Computed values

| crystal | space group | case | theory | remark | result |
|---|---|---|---|---|---|
| MgCoIn | Pmmm | - | r2SCAN | - | Q_LSP (−ε′/ε″) at 633 nm 0.19; solar-weighted absorptance of an optically thick sample 42 %; T_vis of a 10 nm film 25 %; hyperbolic window width 0.00 eV; average interband ε₂ between 800 and 2500 nm 31 |
| wurtzite ZnO | P63mc | In on Zn's site next to Sn on Zn's site | PBE0 | - | complex binding energy for In_{Zn}⁺ + Sn_{Zn}²⁺ ⇌ (In_{Zn}–Sn_{Zn})³⁺ (positive if bound) -0.88 eV; complex binding energy for In_{Zn}⁺ + Sn_{Zn}⁺ ⇌ (In_{Zn}–Sn_{Zn})²⁺ (positive if bound) -0.49 eV |
| cubic TaHf₇C₈ | Fm-3m | - | r2SCAN | - | ΔE_f -1.06 eV per atom |
| rhombohedral Fe₉Y₂Ce (01-12) | R-3m | - | r2SCAN | - | surface formation energy 1.64 J m⁻² |
| tetragonal Sc₂SrBa₂O₆ | I4/mmm | T/K = 300 | r2SCAN | - | median mean free path of heat carriers 13 nm; median group velocity of heat-carrying phonons 2.8 km/s; thermal-conductivity-weighted median phonon lifetime 6.0 ps |
| rhombohedral Fe₁₂LaB₆ | R-3m | - | r2SCAN | - | ΔE_f -0.16 eV per atom |
| cubic FeMn₂Si | F-43m | - | r2SCAN | - | plasma energy 1.70 eV; square root of the mean-square Fermi velocity 1.73 ×10⁵ m/s; product of electrical resistivity ρ and carrier mean free path λ 30.9 ×10⁻¹⁶ Ω m²; transport spin polarisation 100 % |
| La2Pd4InAs3 | P-4m2 | - | r2SCAN | - | orbital-resolved DOS at E_F for As 4p (eV⁻¹ per As atom) 0.36 |
| tetragonal SnTiPb₂O₆ | P4mm | - | r2SCAN | - | net spin moment 0.00 μB per atom |
| AsP3 | Cm | - | r2SCAN+rVV10 | - | bulk modulus divided by modulus of rigidity 1.51; longitudinal acoustic velocity 4.38 km/s; shear sound velocity 2.60 km/s; mean sound velocity v_m 2.88 km/s; Debye temperature 312 K; minimum lattice thermal conductivity κ_min 0.71 W/(m K) |
| rhombohedral CuRhMg₂O₆ | R3 | under uniaxial strain of +3% in the [11-20] direction | SevenNet-l3i5 (machine-learned potential) | - | V/N 10.4 A^3/atom |
| monoclinic CrAlInF₆ | C2 | - | r2SCAN+U and HSE06 | - | maximum polar-mode LO frequency ω_LO 658 1/cm |
| orthorhombic InFeMgO₄ | Imma | T/K = 600 | r2SCAN+U | - | lattice thermal conductivity along the a axis within a single 100 nm grain 5.1 W/(m K); lattice contribution to the thermal conductivity along b within one grain of size 100 nm 5.7 W/(m K); intragrain lattice thermal conductivity along c for a grain size of 100 nm 4.7 W/(m K) |
| tetragonal AlRbF₄ | P4/mbm | - | r2SCAN | - | mass density 3.81 g/cm3; energy relative to competing phases -19 meV per atom; atomisation energy per atom 4.96 eV per atom |
| tetragonal Sc₂As | P4/nmm | - | HSE06 | - | V/N 19.8 A^3/atom |
| triclinic BiBa₄P₃O₁₀ | P1 | - | r2SCAN | without LO-TO splitting | ω_max(Γ) 927 1/cm |